First-principles data

crystal; space group; case; theory; result
Ba-Pd-Zn compound Ba₃Pd₂Zn₂; #71; -; r2SCAN; "root-mean-square Fermi velocity 0.39 ×10⁶ m/s; ħω_ln 7.4 meV; Allen–Dynes root-mean-square phonon frequency ω_2 9.2 meV; EPC constant λ × second moment of the phonon energy ⟨ω²⟩ 42 meV²; phonon energy at which the cumulative electron-phonon coupling λ(ω) reaches half its total 7.2 meV; highest phonon energy ħω_max 19 meV"
Zr6NbAu; I4/mmm; -; r2SCAN; "rigidity modulus 35.3 GPa; elastic modulus 95.5 GPa; Poisson ratio 0.35; calculated density 8.10 g cm⁻³; K 108 GPa; universal anisotropy index A^U 0.81"
Y-Ir-Bi compound YIrBi; #189; -; r2SCAN; "avg. Bader charge (Y) 1.73 e; avg. Bader charge (Ir) -1.60 e; avg. Bader charge (Bi) -0.13 e"
monoclinic NaS₂Sb; #15; conduction electrons; r2SCAN + SOC; "S (900 K, doping 1e+18 cm⁻³) -703 μV K⁻¹; S (900 K, doping 1e+19 cm⁻³) -512 μV K⁻¹; S (900 K, doping 1e+20 cm⁻³) -315 μV K⁻¹; S (900 K, doping 1e+21 cm⁻³) -128 μV K⁻¹"
BaIrPdGe₂ (barium iridium palladium germanide); #119; -; r2SCAN; "4s-projected electron count per Ge site in the occupied bands 1.6; normalized first moment of the occupied Ge 4s projected density of states about E_F -8.97 eV; 4p-projected electron count per Ge site in the occupied bands 3.1; normalized first moment of the occupied Ge 4p projected density of states about E_F -3.46 eV"
TaMn₂B₄ (tantalum manganese boride); #71; (1 1 2) facet, top layer B, then MnB; r2SCAN; outward displacement of the outermost B atoms relative to the slab centre -0.10 Å
PbLa₃VO₈ (lead lanthanum vanadium oxide); #63; at a temperature of 300 K; r2SCAN; "lattice contribution to the thermal conductivity along a within one grain of size 100 nm 2.4 W m⁻¹ K⁻¹; b-axis lattice thermal conductivity of a single 100 nm grain 0.97 W m⁻¹ K⁻¹; c-axis κ_ph within one 100 nm crystallite 2.2 W m⁻¹ K⁻¹"
K₂Zn₃O₄ (potassium zinc oxide); #15; at a temperature of 300 K; r2SCAN; "lattice contribution to the thermal conductivity parallel to a 2.1 W m⁻¹ K⁻¹; b-axis lattice thermal conductivity 2.3 W m⁻¹ K⁻¹; phonon thermal conductivity parallel to c 3.5 W m⁻¹ K⁻¹"
Na₂Ni₅O₁₀ (sodium nickel oxide); #12; -; r2SCAN+U; "rigidity modulus 39 GPa; elastic modulus 101 GPa"
Cu₂NiIrO₆ (copper nickel iridium oxide); #146; -; HSE06; calculated direct gap E_g^dir 0.71 eV
Hf-Ni-Bi compound HfNiBi; #216; (110) biaxial strain, ε = -1.5%; r2SCAN; softest optical mode frequency at q = 0 (negative if unstable) 131.3 cm-1
γ-N₄Si₃; -; C-for-N substitution; r2SCAN with HSE06 band edges; "number of unpaired electrons (q = +3) 0.00; number of unpaired electrons (q = +1) 2; number of unpaired electrons (q = 0) 1; number of unpaired electrons (q = -1) 0.00"